First-principles data

- tetragonal Al2Cu2Mn2Ba5As6Te2 (space group I-4m2, #119): r²SCAN unit-cell volume (Z = 2) 973.9 Å³
- rhombohedral Ge3Si7 (space group R3m, #160): GFN1-xTB (tight binding) unit-cell volume (hexagonal axes) 679.2 Å³, number of formula units Z 3, volume per atom 22.64 Å³
- Mo2SSe3 (space group P-3m1): optB88-vdW unit-cell volume 247.1 Å³, number of atoms in the cell 12
- monoclinic Co3WTi (space group Cc, #9): GGA-PBEsol unit-cell volume (20 atoms) 244.9 Å³
- δ′-Ti2N: GFN1-xTB (tight binding) unit-cell volume 146.8 Å³, number of formula units Z 4, volume per atom 12.24 Å³
- MgAg2Zn (space group Fm-3m): r2SCAN+rVV10 unit-cell volume (16 atoms) 260.6 Å³
- pyrochlore Ir2In2O7: r²SCAN unit-cell volume 1002 Å³, number of formula units Z 8, volume per atom 11.39 Å³
- rhombohedral Al2O3 (space group R-3, #148): vdW-DF unit-cell volume (hexagonal axes) 282.1 Å³, number of formula units Z 6
- Be2(SO4)F2 (space group I-42d): r²SCAN unit-cell volume 426.2 Å³, number of formula units Z 4
- rhombohedral SrSiF6 (space group R-3, #148): r²SCAN unit-cell volume (hexagonal axes, Z = 3) 328.7 Å³
- ullmannite-type IrSbSe: r2SCAN+rVV10 unit-cell volume 239.2 Å³, number of atoms in the cell 12
- MgPd14Au (space group Amm2): r²SCAN unit-cell volume (Z = 2) 485.4 Å³
- monoclinic MoZrBa2O6 (space group Cm, #8): r2SCAN+U unit-cell volume (40 atoms) 569.2 Å³
- NASICON-type V2S3O12: r²SCAN unit-cell volume (hexagonal axes, Z = 6) 1317 Å³
- tetragonal MnRb3O4 (space group I-42m, #121): GGA-PBE unit-cell volume (16 atoms) 346.9 Å³
- Cu3Sn (space group P63/mmc): SevenNet-0 (machine-learned potential) unit-cell volume (8 atoms) 115.9 Å³
- cubic AgCu7 (space group Fm-3m, #225): r²SCAN unit-cell volume (32 atoms) 391.4 Å³
- orthorhombic Lu2RaO4 (space group Cmcm, #63): PBE0 unit-cell volume 436.0 Å³, number of atoms in the cell 28
- ZnRh (space group Pm-3m): GGA-PBEsol unit-cell volume (2 atoms) 26.47 Å³, volume per atom 13.23 Å³
- ScCrC2 (space group P63/mmc): PET-OMat-S (machine-learned potential) unit-cell volume 82.24 Å³, number of atoms in the cell 8
- rhombohedral Cu2MgSe2 (space group R-3m, #166): PET-OMAD-S (machine-learned potential) unit-cell volume (hexagonal axes, Z = 3) 264.4 Å³
- Ba7Ca8SnO16 (space group Pmn21): r2SCAN0 unit-cell volume 1107 Å³, number of formula units Z 2
- triclinic K3NaSeSCO3 (space group P1, #1): r²SCAN unit-cell volume (10 atoms) 207.7 Å³
- rhombohedral ordered Ga0.5In0.5As (space group R-3m, #166): HSE unit-cell volume (hexagonal axes) 249.9 Å³, number of atoms in the cell 12, volume per atom 20.82 Å³